Simulation summary

Crystal  Symmetry  Case  Functional  Remark  Surface formation energy [J/m²]
Ru2 Si3  Pbcn, #60  (010) face, outermost layer Ru, subsurface 2 Si and Ru  r²SCAN  -  2.6
Ag1 Pd1 Sr2  P2_1/m, #11  (010) face, t_film = 4.6 Å  GGA-PBEsol  -  0.7
Mg2Cd5Be3S10  I-4  (111) surface  r²SCAN  -  0.7
Fe4Ti2O9  P1  (011) surface  r²SCAN  may be polar  1.2
C2SO4F4  P21/c  (20-1) surface  r2SCAN+rVV10  -  0.1
γ-InSe  -  (0001) face  r2SCAN+rVV10  -  0.1
Al13 Os4  C2/m, #12  (001) face, outermost layer half a layer of Al, subsurface Al and Al  r²SCAN  -  1.7
Ag1 S1 Tl1  Pnma, #62  (100) face, outermost layer half a layer of Tl, subsurface S  r²SCAN  -  0.2
Cr2 Mn3 V4  P-3m1, #164  (0001) face, t_film = 14.9 Å  HSE  doubtful: it includes the strain energy of another functional's geometry  3.7
C3 Mg2  Pnnm, #58  (110) face, outermost layer Mg, subsurface C  r²SCAN  -  1.0
Ga2 Rh3 Sc1  Cmmm, #65  (100) face  r²SCAN  -  1.8
H4 Pd1 Rb2  I4/mmm, #139  (100) face, t_film = 6.0 Å  SOGGA  doubtful: it includes the strain energy of another functional's geometry  0.2
inverse Heusler Fe2NiGa  -  (110) face, t_film = 4.0 Å  HSE  doubtful: it includes the strain energy of another functional's geometry  1.6
B2 Fe3  P4/mbm, #127  (111) face  GGA-PBEsol  -  3.0
O3 Sc1 Y1  P6_3/mmc, #194  (10-11) face, outermost layer half a layer of Y, subsurface 2 O  r²SCAN  -  1.4
Fe11 Re1 Y1  Imm2, #44  (010) face  r²SCAN  -  2.4
Co1 Si1 W1  Pnma, #62  (012) face  r²SCAN  -  2.6
Ba2Rh2In3  C2/m  (20-1) surface, ending in Ba over In  r²SCAN  -  0.7
B6 Cr1 Ta2  P6/mmm, #191  (10-13) face  r²SCAN  -  2.0
Pd2Au2Ag3  C2/m  (110) surface, 7.3 Å film  r2SCAN+SOC  -  1.4
Hf1 In1 Ir2  I4/mmm, #139  (100) face, t_film = 8.6 Å  MS-PBEl  doubtful: it includes the strain energy of another functional's geometry  2.1
Al1 Ti3  P6_3/mmc, #194  (10-10) face, outermost layer 2 Ti, subsurface TiAl  r²SCAN  -  2.2
hermannroseite (CaCu(PO4)(OH))  -  (120) face  r²SCAN  -  0.8
Mg3TeO6  R-3  (14-50) surface  r²SCAN  -  1.5